Simulation summary

When Pb4BaTe5 (space group Immm) is calculated with r²SCAN, the calculated bandgap is 1.50 eV. We ran HSE06 on Rb2AsCl5 (space group I4mm) and found that its calculated bandgap is 4.10 eV.